Computed values

With r²SCAN, we obtain for hexagonal Li-In compound Li5In [P6/mmm, #191] a formation energy of -0.2 eV per atom. With HSE, we obtain for rhombohedral zirconium pyrovanadate [R-3m, #166] a formation energy of -2.8 eV per atom. Calculations on Sr3GeSe3S [R3m] with r2SCAN+rVV10 yield a formation energy of -1.9 eV per atom. Calculations on orthorhombic KTaSe3 (potassium tantalum selenide) [Cmc21, #36] with r2SCAN+rVV10 yield a formation energy of -1.1 eV per atom. Calculations on perovskite ThTaN3 with r2SCAN+rVV10 yield a formation energy of -1.6 eV per atom. Calculations on trigonal RbBe2F5 (rubidium beryllium fluoride) [P321, #150] with r²SCAN yield a formation energy of -3.4 eV per atom. Calculations on tetragonal gadolinium tetraboride [P4/mbm, #127] with GGA-PBE yield a formation energy of -0.6 eV per atom. Calculations on hexagonal Zr-Co-Sn compound ZrCoSn [P-62m, #189] with GGA-PBE yield a formation energy of -0.5 eV per atom. Calculations on monoclinic Ba2AuP (barium gold phosphide) [P21/m, #11] with r²SCAN yield a formation energy of -1.1 eV per atom. Calculations on triclinic Zr(SCN)2S [P-1, #2] with r²SCAN yield a formation energy of -0.4 eV per atom. Calculations on orthorhombic MgZnSe2 (magnesium zinc selenide) [Pca21, #29] (2 + 2 superlattice) with PET-OMat-S (machine-learned potential) yield a formation energy of -1.0 eV per atom. Calculations on trigonal Sn2Sb12P7 [P-3, #147] with GGA-PBEsol yield a formation energy of 0.1 eV per atom. With r2SCAN+rVV10, we obtain for trigonal GaAlNSb [P3m1, #156] a formation energy of 0.0 eV per atom. With GGA-PBEsol, we obtain for hexagonal Nb2VCN2 [P-6m2, #187] a formation energy of -0.9 eV per atom. Calculations on trigonal Re-Tc-Zn compound ReTcZn [P-3m1, #164] (no spin) with r²SCAN yield a formation energy of 0.0 eV per atom. Calculations on rock-salt BaSe [Fm-3m] with r2SCAN+rVV10 yield a formation energy of -2.4 eV per atom. As measured, it has a formation enthalpy of -1.89 eV/atom (cubic).